| formula | symmetry | case | method | remark | result |
|---|---|---|---|---|---|
| trigonal LiNbO3 | - | Al substituting for Li | r2SCAN with HSE06 band edges | further charges may be stable | transition level ε(2+/+) measured from the VBM 4.41 eV; transition level ε(2+/+) measured down from the CBM 0.62 eV |
| ordered Mg0.5Zn0.5Se | No. 31 | Al substituting for Zn | r2SCAN+rVV10 with HSE06 band edges | - | transition level ε(+/0) measured from the VBM 2.94 eV; transition level ε(+/0) measured down from the CBM 0.04 eV |